When AlTe (aluminum monotelluride) (space group P6_3/mmc, no. 194) is calculated with r2SCAN+SOC (remark: The undoped crystal's own electrons and holes change the coefficient by 10 μV/K or more up to 10¹⁸ per cm³ at 900 K, and the second set's often at heavier doping and lower temperature too. Those values hang on the gap, and on giving electrons and holes the same relaxation time. r2SCAN usually makes a gap too narrow. HSE06 gives these bands a gap of 1.38 eV), the intrinsic electrical conductivity divided by the relaxation time at 600 K is 0.00026 ×10¹⁸ per Ω m s and the intrinsic electrical conductivity divided by the relaxation time at 900 K is 0.015 ×10¹⁸ per Ω m s. We ran CHGNet 0.3.0 (machine-learned potential) on AlCuN (space group P4/nmm, no. 129) (external pressure of 12 GPa) and found that its mean atomic volume is 9.4 Å^3/atom.